Simulation summary

Q: What does r2SCAN + SOC give for MoNi5Pt6 [Cmmm]?
A: The magnetic hardness parameter is 2.90, the bound on the energy product is 17 kJ/m³ and the spin magnetisation is 0.29 T.

Q: What does r2SCAN + SOC give for RhNi14Fe [Amm2, orthorhombic]?
A: The magnetic hardness parameter is 0.48, the bound on the energy product is 180 kJ/m³ and the spin magnetisation is 0.95 T.